Crystal	Symmetry	System	Functional	Sommerfeld constant [mJ/(mol K²)]	experiment
SrCaPd2CuGe3	P1, triclinic	-1% uniaxial deformation along [001]	PBEsol+DMFT	10.200	-
RuPd3Ge2Si2	P4mm, tetragonal	(001)-plane biaxial strain: -0.75%	PBEsol+DMFT	16.728	-
Ti3Ru2Rh	P4/mmm	-	PBEsol+DMFT	9.390	-
Rh2ZnAl	P4/mmm, tetragonal	-	PBEsol+DMFT	2.896	-
NbCu7	Fm-3m, cubic	(001)-plane biaxial strain: -1.6%	PBEsol+DMFT	37.176	-
Ni4Au2CuAg2	C2/m, monoclinic	-	PBEsol+DMFT	55.206	-
LuPd3B	Pm-3m	-	PBEsol+DMFT	5.110	-
RuCu	Pm-3m, cubic	-	PBEsol+DMFT	7.314	-
Fe2Co2Al3Si	P4/mmm, tetragonal	-1% uniaxial deformation along [001]	PBEsol+DMFT	31.880	-
VSnS3Se	Pm, monoclinic	-	PBEsol+DMFT	26.298	-
GdNiO2	P4/mmm, tetragonal	under an applied pressure of 4 GPa	PBEsol+DMFT	20.824	-
rock-salt vanadium nitride (VN)	-	-	PBEsol+DMFT	5.936	Sommerfeld coefficient = 8.6 mJ/(mol K²) (B1, low-temperature specific heat)
Cu2SeTe	I-42d	-	PBEsol+DMFT	6.188	-
HfTaNb2O8	C2/m	-	PBEsol+DMFT	23.62	-
Fe2PtAl3	P4/mmm, tetragonal	-1% uniaxial deformation along [100]	PBEsol+DMFT	19.404	-
Ti2PtPdGa2	P-6m2	-	PBEsol+DMFT	11.166	-
VRh3	Pm-3m	+0.75% uniaxial strain along [111]	PBEsol+DMFT	6.508	-
nickel germanide (NiGe)	Pmmn, orthorhombic	-	PBEsol+DMFT	1.602	-
Y8FeSb3Se4	R-3m, rhombohedral	-	PBEsol+DMFT	26.77	-
NaMoCl6	R-3	+3% uniaxial strain along [0001], other dimensions held	PBEsol+DMFT	54.688	-
CoFe7B4	Amm2, orthorhombic	-	PBEsol+DMFT	142.3	-
(110)-oriented Ru2PtCuAl2 surface	P4/mmm, tetragonal	d_slab = 4.3 Å	PBEsol+DMFT	19.752	-
Ti2SiF2	P-3m1	-	PBEsol+DMFT	12.160	-
LaYCu2O6	R32, rhombohedral	-	PBEsol+DMFT	5.68	-